DFT results

[DFT-r2SCAN] CaMg2Bi2 in P-3m1: calculated least direct gap = 1.14 eV
[DFT-r2SCAN] Sc2NiIrGa4 in Amm2: resistivity times mean free path along worst axis = 19.2 ×10⁻¹⁶ Ω m²
[r2SCAN+U] MnRh2O4 in Fd-3m: volume = 11 Å³/atom
[DFT-r2SCAN] LaIr2Ga3 in Cmcm (remark: metallic, and in good metals electrons carry most of the heat): bulk over shear modulus = 2.78, longitudinal sound speed = 4.25 km/s, transverse sound speed = 2.10 km/s, mean sound speed = 2.35 km/s, Debye temperature = 266 K, minimum lattice thermal conductivity = 0.68 W/(m K)
[r2SCAN+rVV10] C9H9Br2CuN2 in C2/m: shear modulus = 6.6 GPa, Young's modulus = 17.4 GPa, Poisson ratio = 0.32, density = 2.39 g/cm³, hydrostatic bulk modulus = 15.8 GPa, universal anisotropy index = 4.1
[DFT-PBEsol] PtSiGe in P4/nmm: density of states within about 0.4 eV of the Fermi level = 0.343 states/eV per atom
[HSE06 with spin–orbit coupling] Ba3Zr2O7 in I4/mmm, n-type carriers: Seebeck coefficient at 300 K (doping 1e+18 per cm³) = -477 μV/K, Seebeck coefficient at 300 K (doping 1e+19 per cm³) = -279 μV/K, Seebeck coefficient at 300 K (doping 1e+20 per cm³) = -96 μV/K, Seebeck coefficient at 300 K (doping 1e+21 per cm³) = -32 μV/K
[r2SCAN shifted to the HSE06 gap with spin–orbit coupling] PbS in Cmcm: refractive index at long wavelengths = 3.66, electronic permittivity = 13.4, refractive index at 589 nm = 4.50, birefringence at long wavelengths = 0.647, birefringence at 589 nm = 0.927, onset of direct absorption at 1 per μm = 1.34 eV; vs expt.: PbS (Fm-3m): refractive index 3.91 (average index, visible light); PbS (NaCl type, Fm-3m): electronic permittivity 17.2 (300 K)
[r2SCAN+rVV10] C7H5NO3S in P21/c: nearest neighbours (H–N) = 1.04 Å, nearest neighbours (C–H) = 1.08 Å, nearest neighbours (C–O) = 1.23 Å, nearest neighbours (C–C) = 1.38 Å, nearest neighbours (O–S) = 1.44 Å
[r2SCAN shifted to the HSE06 gap] RbBe2F5 in C2: onset of direct absorption at 1 per μm = 9.72 eV, calculated onset above band gap = 0.12 eV, onset of direct absorption at 10 per μm = 10.88 eV, direct absorption at 589 nm = 0.00 per μm, efficiency of an ideal solar cell 0.5 μm thick by direct absorption = 0.0 %
[a fit to the RPA's screening (on r2SCAN's bands)] BaAg2SnS4 in I222: inverse range of the screening = 1.26 Å⁻¹
[DFT-HSE06] HfZrAg in I4mm: density of states within about 0.2 eV of the Fermi level = 0.344 states/eV per atom, mean Fermi velocity = 5.268 10⁵ m/s
[DFT-PBEsol] CdH2F4 in Fddd: onset of strong absorption (10 per μm) = 5.872 eV, reflectance at 589 nm = 4.230 %, refractive index at 589 nm = 1.518, extinction coefficient at 589 nm = 0.000, refractive index at 193 nm = 1.724, extinction coefficient at 193 nm = 0.246
[r2SCAN+rVV10] C14H19N2O2 in Cc: mean electron mass = 23.00 m_e
[r2SCAN with HSE06 band edges] SrBiO2Br in Cmcm, point defect O_{Br}, under the most favorable growth conditions for the defect: formation energy with Fermi level at valence band top (charge 0) = 1.66 eV, formation energy with Fermi level at valence band top (charge -1) = 3.54 eV
[DFT-r2SCAN] Ba2Ge5Si3O18 in P-6: energy of formation = -2.5 eV/atom
[r2SCAN with HSE06 band edges] SrAg2SiS4 in I222, point defect V_{Ag}, under the most favorable growth conditions for the defect (remark: Its formation energy is below zero at every Fermi level, so either the crystal takes up this defect in bulk, or a competing phase that would limit it isn't listed): formation energy with Fermi level in mid gap = -0.92 eV
[DFT-r2SCAN] Ag2GeS3 in Cmc21: mean phonon frequency (Ag) = 65 cm-1, mean phonon frequency (Ge) = 196 cm-1, mean phonon frequency (S) = 247 cm-1
[r2SCAN+rVV10] Sc4AsTe4 in C2/m: reflectance (450 nm) = 34 %, reflectance (550 nm) = 39 %, reflectance (633 nm) = 38 %, reflectance (650 nm) = 37 %
[optPBE-vdW] Co2PtFe8 in C2/m: net moment = 2.3 μB/atom
[DFT-PBEsol] ScIr2Cd in Fm-3m: lowest optical phonon at the zone centre (negative if imaginary) = 116.4 cm⁻¹
[DFT-r2SCAN] NbMo6 in R-3m (remark: metallic, and in good metals electrons carry most of the heat): bulk over shear modulus = 2.22, longitudinal sound speed = 6.44 km/s, transverse sound speed = 3.42 km/s, mean sound speed = 3.82 km/s, Debye temperature = 452 K, minimum lattice thermal conductivity = 1.2 W/(m K)
[DFT-r2SCAN] CaAg2 in P6/mmm: interband ε2 (0.5 eV) = 16, interband ε2 (0.75 eV) = 3.9, interband ε2 (1 eV) = 6.8, interband ε2 (1.25 eV) = 25, interband ε2 (1.5 eV) = 17, interband ε2 (2 eV) = 10
[DFT-r2SCAN] LaTeF in P63/mmc: energy above hull = 9 meV/atom, cohesive energy = 5.42 eV/atom, density = 6.49 g/cm³, formation energy with spin-orbit coupling = -3.057 eV/atom
[DFT-r2SCAN] La2GaAl in P21/m: energy of formation = -0.6 eV/atom
[DFT-r2SCAN] tetragonal MgF2: bulk over shear modulus = 1.91, longitudinal sound speed = 7.49 km/s, transverse sound speed = 4.16 km/s, mean sound speed = 4.64 km/s, Debye temperature = 624 K, minimum lattice thermal conductivity = 1.8 W/(m K); vs expt.: longitudinal speed of sound 7.41 km/s (rutile, polycrystal, 298 K, ultrasonic pulse), transverse speed of sound 4.164 km/s (rutile, polycrystal, 298 K, ultrasonic pulse), Debye temperature 535 K (tetragonal, single crystal)
[DFT-r2SCAN] Y6AlTe2 in P-62m, (10-10) surface, 21.3 Å film: work function = 3.1 eV
[r2SCAN with spin–orbit coupling] MnSnTe4 in P2/m: spin magnetisation = 0.20 T
[HISS] MgAlGaSnAs4 in I-4, under an applied pressure of 4 GPa (remark: without LO-TO splitting): top optical phonon = 370 cm-1
[DFT-HSE06] Ca5P8 in C2/m: calculated least direct gap = 1.91 eV
[DFT-r2SCAN] K4BiIn3O8 in R-3m: field gradient Vzz (Bi) = 6.69 ×10²¹ V/m², field gradient's asymmetry (Bi) = 0.00, quadrupole coupling size (Bi) = 68.3 MHz, highest NQR line (Bi) = 11.4 MHz, field gradient Vzz (In) = 6.66 ×10²¹ V/m², field gradient's asymmetry (In) = 0.31
[DFT-r2SCAN] Hf2ZrNi4As4 in Pm (remark: metallic, and in good metals electrons carry most of the heat): bulk over shear modulus = 2.13, longitudinal sound speed = 5.09 km/s, transverse sound speed = 2.74 km/s, mean sound speed = 3.06 km/s, Debye temperature = 362 K, minimum lattice thermal conductivity = 0.93 W/(m K)